First-principles data

compound; space group; case; method; result
As1 Cr1 Sb4 Zr10; I422, tetragonal; -; r²SCAN; theoretical band gap with spin-orbit coupling 0.00 eV
C3 N3 Ta2 Ti4; P3m1, trigonal; -; MACE-MPA-0 (machine-learned potential); volume 10.2 Å³/atom
MgMoB4; P6/mmm; -; r²SCAN; "absorption of a small sphere in water (400 to 700 nm) 17 μm²/μm³; absorption of a small sphere in water (700 to 1350 nm) 5.1 μm²/μm³"
As1 Ca1 La1 Se1; R3m, rhombohedral; at 600 K; r2SCAN+rVV10; "frequency below which heat is carried in 100 nm grains (50%) 72 cm-1; frequency below which heat is carried in 100 nm grains (90%) 131 cm-1"